Computed values

Q: What does r²SCAN give for CaCoRhB2 in I-4m2?
A: The states at the Fermi level per eV per atom of its element (Ca 3d) is 0.15, the states at the Fermi level per eV per atom of its element (Co 3d) is 0.23, the states at the Fermi level per eV per atom of its element (Rh 4d) is 0.094 and the states at the Fermi level per eV per atom of its element (B 2p) is 0.13.

Q: What does r²SCAN give for HfMoC2 in R3m?
A: The states at the Fermi level per eV per atom of its element (Hf 5d) is 0.042, the states at the Fermi level per eV per atom of its element (Mo 4d) is 0.038 and the states at the Fermi level per eV per atom of its element (C 2p) is 0.007.

Q: What does r²SCAN give for TiNiPt3 in C2/m?
A: The states at the Fermi level per eV per atom of its element (Ti 3d) is 0.50, the states at the Fermi level per eV per atom of its element (Ni 3d) is 1.40 and the states at the Fermi level per eV per atom of its element (Pt 5d) is 0.47.

Task: estimate the r²SCAN result for TiCrAlC in P63mc.
Answer: states at the Fermi level per eV per atom of its element (Ti 3d) 0.61, states at the Fermi level per eV per atom of its element (Cr 3d) 0.79, states at the Fermi level per eV per atom of its element (Al 3p) 0.12 and states at the Fermi level per eV per atom of its element (C 2p) 0.063

Q: What does r²SCAN give for tetragonal CuRh2O4?
A: The states at the Fermi level per eV per atom of its element (Cu 3d) is 0.49, the states at the Fermi level per eV per atom of its element (Rh 4d) is 0.57 and the states at the Fermi level per eV per atom of its element (O 2p) is 0.16.

Task: estimate the r²SCAN result for Sc2Pt9In in P4/mmm.
Answer: states at the Fermi level per eV per atom of its element (Sc 3d) 0.21, states at the Fermi level per eV per atom of its element (Pt 5d) 0.81, states at the Fermi level per eV per atom of its element (In 5s) 0.11 and states at the Fermi level per eV per atom of its element (In 5p) 0.11

Task: estimate the r²SCAN result for Na2PaTiS4 in P2/m.
Answer: states at the Fermi level per eV per atom of its element (Pa 6d) 0.082, states at the Fermi level per eV per atom of its element (Pa 5f) 0.052, states at the Fermi level per eV per atom of its element (Ti 3d) 0.15 and states at the Fermi level per eV per atom of its element (S 3p) 0.008

Task: estimate the r²SCAN result for ErNiB4 in Pbam.
Answer: states at the Fermi level per eV per atom of its element (Er 5d) 0.31, states at the Fermi level per eV per atom of its element (Ni 3d) 0.68 and states at the Fermi level per eV per atom of its element (B 2p) 0.16